Simulation summary

crystal & symmetry & method & result & expt. \\
\hline
monoclinic Cs8Au3Br4 (cesium gold bromide) & C2/m & r²SCAN+rVV10 & bandgap pressure coefficient α_P -52.3 meV/GPa; calculated slope of E_g versus the natural logarithm of volume 0.56 eV; calculated slope of the minimum direct gap vs. ln(V/V_0) 0.23 eV; relative change in magnetic moment per unit volumetric strain, (dM/M)/(dV/V) -0.01; bulk modulus 10.7 GPa & - \\
tetragonal In2TeSe2 & I41md & r²SCAN+rVV10 & bandgap pressure coefficient α_P 6.0 meV/GPa; calculated slope of E_g versus the natural logarithm of volume -0.11 eV; calculated slope of the minimum direct gap vs. ln(V/V_0) -0.11 eV; bulk modulus 17.9 GPa & - \\
triclinic Bi17W3O34 (bismuth tungsten oxide) & P1 & r²SCAN+U & bandgap pressure coefficient α_P -26.6 meV/GPa; calculated slope of E_g versus the natural logarithm of volume 1.31 eV; calculated slope of the minimum direct gap vs. ln(V/V_0) 1.24 eV; bulk modulus 49.3 GPa & - \\
tetragonal thallium indium selenide & I4/mcm & r²SCAN+rVV10 & bandgap pressure coefficient α_P -84.6 meV/GPa; calculated slope of E_g versus the natural logarithm of volume 2.64 eV; calculated slope of the minimum direct gap vs. ln(V/V_0) 2.64 eV; bulk modulus 31.2 GPa & pressure slope of the gap = -148 meV/GPa (TlSe type, single crystal, indirect gap, optical absorption) \\
C16H38I2N4O2 & P-1 & r²SCAN+rVV10 & bandgap pressure coefficient α_P 58.7 meV/GPa; calculated slope of E_g versus the natural logarithm of volume -0.78 eV; calculated slope of the minimum direct gap vs. ln(V/V_0) -0.67 eV; bulk modulus 13.2 GPa & - \\
tetragonal Sr2Ti2As2OF2 & I4/mmm & r²SCAN & bandgap pressure coefficient α_P -4.4 meV/GPa; calculated slope of E_g versus the natural logarithm of volume 0.34 eV; calculated slope of the minimum direct gap vs. ln(V/V_0) 0.23 eV; relative change in magnetic moment per unit volumetric strain, (dM/M)/(dV/V) 1.03; bulk modulus 75.8 GPa & - \\
triclinic SrCa2Si3O9 & P-1 & r²SCAN & bandgap pressure coefficient α_P 60.8 meV/GPa; calculated slope of E_g versus the natural logarithm of volume -5.05 eV; calculated slope of the minimum direct gap vs. ln(V/V_0) -5.05 eV; bulk modulus 83.0 GPa & - \\
ZnHPO4·H2O & P-1 & r²SCAN+rVV10 & bandgap pressure coefficient α_P 51.9 meV/GPa; calculated slope of E_g versus the natural logarithm of volume -2.91 eV; calculated slope of the minimum direct gap vs. ln(V/V_0) -2.94 eV; bulk modulus 56.1 GPa & - \\
monoclinic Sn3GeO5 & P21 & r²SCAN & bandgap pressure coefficient α_P -69.9 meV/GPa; calculated slope of E_g versus the natural logarithm of volume 2.56 eV; calculated slope of the minimum direct gap vs. ln(V/V_0) 1.45 eV; bulk modulus 36.7 GPa & - \\
triclinic C16H28Cu4I4N4O2S2 & P-1 & r²SCAN+rVV10 & bandgap pressure coefficient α_P 33.1 meV/GPa; calculated slope of E_g versus the natural logarithm of volume -0.45 eV; calculated slope of the minimum direct gap vs. ln(V/V_0) -0.63 eV; bulk modulus 13.5 GPa & - \\
orthorhombic MgNiGeO4 & Imma & r²SCAN+U & bandgap pressure coefficient α_P 20.6 meV/GPa; calculated slope of E_g versus the natural logarithm of volume -3.65 eV; calculated slope of the minimum direct gap vs. ln(V/V_0) -3.65 eV; relative change in magnetic moment per unit volumetric strain, (dM/M)/(dV/V) 0.00; bulk modulus 177 GPa & - \\
Ag2RhF5 & Cmcm & r²SCAN & bandgap pressure coefficient α_P 11.7 meV/GPa; calculated slope of E_g versus the natural logarithm of volume -0.67 eV; calculated slope of the minimum direct gap vs. ln(V/V_0) -1.22 eV; bulk modulus 56.9 GPa & - \\
Ba2TaO5 & Pnma & r²SCAN & bandgap pressure coefficient α_P -20.4 meV/GPa; calculated slope of E_g versus the natural logarithm of volume 1.68 eV; calculated slope of the minimum direct gap vs. ln(V/V_0) 1.79 eV; relative change in magnetic moment per unit volumetric strain, (dM/M)/(dV/V) 0.05; bulk modulus 82.5 GPa & - \\
PdIrF6 & P-31c & r²SCAN & bandgap pressure coefficient α_P -29.2 meV/GPa; calculated slope of E_g versus the natural logarithm of volume 1.49 eV; calculated slope of the minimum direct gap vs. ln(V/V_0) 1.17 eV; relative change in magnetic moment per unit volumetric strain, (dM/M)/(dV/V) 0.36; bulk modulus 51.1 GPa & - \\
monoclinic Ca2ScTaO6 (calcium scandium tantalum oxide) & P21/c & r²SCAN & bandgap pressure coefficient α_P 10.9 meV/GPa; calculated slope of E_g versus the natural logarithm of volume -1.84 eV; calculated slope of the minimum direct gap vs. ln(V/V_0) -1.84 eV; bulk modulus 169 GPa & - \\
orthorhombic LiScGeO4 & Pnma & r²SCAN & bandgap pressure coefficient α_P 20.7 meV/GPa; calculated slope of E_g versus the natural logarithm of volume -2.16 eV; calculated slope of the minimum direct gap vs. ln(V/V_0) -2.09 eV; bulk modulus 104 GPa & - \\
monoclinic KSbP2Se6 & P21 & r²SCAN+rVV10 & bandgap pressure coefficient α_P -61.0 meV/GPa; calculated slope of E_g versus the natural logarithm of volume 1.11 eV; calculated slope of the minimum direct gap vs. ln(V/V_0) 0.77 eV; bulk modulus 18.3 GPa & - \\
triclinic ZnGa2Se2S2 & P1 & r²SCAN & bandgap pressure coefficient α_P 80.7 meV/GPa; calculated slope of E_g versus the natural logarithm of volume -3.82 eV; calculated slope of the minimum direct gap vs. ln(V/V_0) -3.82 eV; bulk modulus 47.4 GPa & - \\
orthorhombic ZnTaNbO6 (zinc tantalum niobium oxide) & P21212 & r²SCAN & bandgap pressure coefficient α_P -10.0 meV/GPa; calculated slope of E_g versus the natural logarithm of volume 1.61 eV; calculated slope of the minimum direct gap vs. ln(V/V_0) 1.29 eV; bulk modulus 161 GPa & - \\
triclinic Y4MgV3O12 (yttrium magnesium vanadium oxide) & P-1 & r²SCAN+U & bandgap pressure coefficient α_P -15.8 meV/GPa; calculated slope of E_g versus the natural logarithm of volume 2.92 eV; calculated slope of the minimum direct gap vs. ln(V/V_0) 3.13 eV; relative change in magnetic moment per unit volumetric strain, (dM/M)/(dV/V) 0.30; bulk modulus 185 GPa & - \\
Rb2V4O9 & P42/m & r²SCAN+U & bandgap pressure coefficient α_P -1.4 meV/GPa; calculated slope of E_g versus the natural logarithm of volume 0.05 eV; calculated slope of the minimum direct gap vs. ln(V/V_0) 0.07 eV; relative change in magnetic moment per unit volumetric strain, (dM/M)/(dV/V) 0.10; bulk modulus 38.7 GPa & - \\
monoclinic C6H14O6 & P21 & r²SCAN+rVV10 & bandgap pressure coefficient α_P 119 meV/GPa; calculated slope of E_g versus the natural logarithm of volume -2.68 eV; calculated slope of the minimum direct gap vs. ln(V/V_0) -3.60 eV; bulk modulus 22.5 GPa & - \\
tetragonal Ta9O21(PO4) & I-4 & r²SCAN & bandgap pressure coefficient α_P 20.7 meV/GPa; calculated slope of E_g versus the natural logarithm of volume -4.11 eV; calculated slope of the minimum direct gap vs. ln(V/V_0) -2.97 eV; bulk modulus 198 GPa & - \\
rhombohedral ScZr3F15 (scandium zirconium fluoride) & R-3c & r²SCAN & bandgap pressure coefficient α_P 36.2 meV/GPa; calculated slope of E_g versus the natural logarithm of volume -3.59 eV; bulk modulus 99.2 GPa & - \\